crystal, space group, system, functional, remark, result
BaLaPd4Sn2, P-6m2, -, DFT (r2SCAN), -, L* 69; redness (a*) -3; CIELAB b* 1; CIELAB chroma C* 3
Tl3Ce2BiSe6, C2/m, -, r2SCAN+rVV10, -, convex hull distance ΔE_hull 3 meV atom⁻¹; cohesive energy (E_coh) 4.09 eV/atom; density 7.15 g/cm^3; formation energy with SOC -1.154 eV/atom
CaTlSCl, -, 2D sheet, SCAN+rVV10, doubtful, E_vac − E_VBM 7.2 eV
Sc4SbS3, R-3m, -, r2SCAN+rVV10, -, average surface energy of the equilibrium crystal shape 0.725 J m-2; percentage area of the main crystallographic form in the equilibrium habit 100 %; flatness of the equilibrium crystal habit 1; crystal elongation from the Wulff construction 1.01; equilibrium crystal shape (ECS) sphericity Ψ 0.81; 5 nm particle formation energy -1.728 eV/atom
"I-42d AgInSe2(101) on I-42d CdSnAs2(101), fit 2", -, -, hybrid DFT (HSE06), this method missed its lab check, valence-band edge of the film above that of the substrate -0.99 eV; conduction-band edge of the film above that of the substrate -0.29 eV
LaCu2GaGe, I4mm, "neutral vacancy on the Cu sublattice, 25-atom supercell", r2SCAN+SOC, -, N(E) within ~0.4 eV of E_F 0.401 states/eV per atom
Nb3V2N6, P63/mcm, "double counting: following, bands: pbesol, kelvin: 600", "PBEsol+DMFT at 600 K, paramagnetic", -, "E_g (DMFT, paramagnetic) 0.0 eV; mass renormalisation factor within DMFT 1.40; electronic specific heat coefficient γ per formula unit from dynamical mean-field theory 20.6 mJ/(mol K²); largest long-lived local moment along one axis in paramagnetic DMFT 0.40 Bohr magnetons; maximum instantaneous local moment along a single axis (DMFT) 1.72 Bohr magnetons"
Sb2Se3, C2/m, "Se-site O, Wyckoff 4i, x = 0.12, y = 0, z = 0.96, growth conditions giving the defect its lowest formation energy", r2SCAN+rVV10 with HSE06 band edges, -, defect formation energy at the valence band maximum (q = +2) 1.28 eV; defect formation energy at the valence band maximum (q = 0) 0.85 eV
PbFeBr5, C2/c, -, r2SCAN+U+rVV10, -, effective mass of holes in the c direction 0.26 m0; m_h* (⊥ bc plane) 2.3 m0; m_h* along b 8.2 m0
Ti3VC2P2, P-3m1, uniaxial [0001] strain of +3.6%, DFT (LDA), -, computed bandgap energy 0.0 eV
Ni(O2)F, C2221, -, r2SCAN+U, -, free-carrier plasma energy without interband screening 1.56 eV; lowest bare plasma energy over all polarisations 1.33 eV; position of the lowest plasmon resonance 1.98 eV; width of the transparency window above the plasmon 0.00 eV; solar absorptance at zero transmittance 64 %; daylight transmittance of a 10 nm film 84 %
ZrTa3Re4, P4/mmm, -, DFT (r2SCAN), -, bulk elastic modulus 271 GPa